Calculated properties

r²SCAN+rVV10 gives Sr6Sb2AsP (space group P2_1/c, #14) an electrons per atom (filled shells, As 4p) of 5.0, a band centre from the valence band top (filled shells, As 4p) of -0.86 eV, an electrons per atom (filled shells, P 3p) of 5.0 and a band centre from the valence band top (filled shells, P 3p) of -0.98 eV. DFT-HSE06 gives Cs2PbNiCl6 (space group Fm-3m, #225) a sizes of the largest moments within atomic spheres (Ni) of 1.68 μB. DFT-PBEsol gives CaIn9 (space group P6_3mc, #186) a density of 6.63 g/cm³, an energy above competing phases of 86 meV/atom and a states at Fermi level of 0.45 per eV per atom. DFT-r2SCAN predicts that Pd3Cu7 (space group C2/m, #12) has a shear modulus of 53.6 GPa, a Young's modulus of 145 GPa, a Poisson ratio of 0.36, a density of 10.1 g/cm³, a hydrostatic bulk modulus of 170 GPa and a universal anisotropy index of 1.8. r²SCAN+rVV10 predicts that C16H13FO2S (space group P-1) has a mean Bader basin volume (C) of 10.3 Å³, a mean Bader basin volume (H) of 6.4 Å³, a mean Bader basin volume (O) of 15.7 Å³, a mean Bader basin volume (S) of 15.5 Å³ and a mean Bader basin volume (F) of 16.8 Å³. DFT-r2SCAN gives Ba3Rh(CN)3 (space group P6_3/m, #176) a mean longitudinal polar phonon of 32 meV. DFT-HSE06 predicts that the (11-20) surface of KLuO2 (space group R-3m) (10.1 Å film) has a mean distance to the nearest neighbour of 2.287 Å, a distance between the film's outermost nuclei of 9.063 Å and a shortest distance between two atoms of 2.078 Å. DFT-r2SCAN predicts that CaY2Cu6 (space group P6/mmm, #191) has a unscreened plasma energy of free electrons of 4.53 eV, a least unscreened plasma energy over polarisations of 4.14 eV, a lowest plasmon of 12.08 eV, a plasmonic quality −ε1/ε2 at 633 nm of 1.2, a sunlight absorbed by an opaque piece of 31 % and a daylight through a 10 nm film of 43 %. rVV10 predicts that C14H12F12I2N2 (space group P-1, #2) (remark: doubtful) has a mean electron mass of 6.48 m_e. DFT-r2SCAN predicts that Mn6Ru6Ga3Ge (space group R-3m) has a nearest neighbours (Ru–Ga) of 2.56 Å, a nearest neighbours (Mn–Mn) of 2.57 Å, a nearest neighbours (Mn–Ru) of 2.57 Å, a nearest neighbours (Ru–Ge) of 2.59 Å and a nearest neighbours (Mn–Ga) of 2.60 Å. r²SCAN+rVV10 gives Sr3In2Ge3O12 (space group Ia-3d, #230) a net moment of 0.00 μB/atom. DFT-r2SCAN gives CaAu4InGa2 (space group R-3m, #166) a quadrupole coupling size (In) of 41.1 MHz, a highest NQR line (In) of 6.84 MHz, a field gradient Vzz (Ga) of 10.0 ×10²¹ V/m², a field gradient's asymmetry (Ga) of 0.00, a quadrupole coupling size (Ga) of 41.5 MHz and a highest NQR line (Ga) of 20.7 MHz. DFT-r2SCAN gives Ag8Te2S (space group C2/m, #12) an absorption of a small sphere in water (400 to 700 nm) of 14 μm²/μm³ and an absorption of a small sphere in water (700 to 1350 nm) of 8.5 μm²/μm³. r²SCAN shifted to the HSE06 gap predicts that NaCaNbO4 (space group Cmcm) has a refractive index at 589 nm (along a) of 1.80, a refractive index at 589 nm (along b) of 1.86 and a refractive index at 589 nm (along c) of 1.83. DFT-r2SCAN predicts that Li5NbO5 (space group C2/c, #15) has an electron Frohlich coupling of 2.85, an electron polaron binding of 241 meV, an electron polaron mass of 1.8 m_e and a mean longitudinal polar phonon of 81 meV. r²SCAN+U shifted to the HSE06 gap predicts that CoGa2TeO6 (space group C2/c, #15) has a refractive index at 589 nm (along b) of 2.05, a refractive index at 589 nm (at 23° from a) of 2.11 and a refractive index at 589 nm (at 10° from c) of 2.16.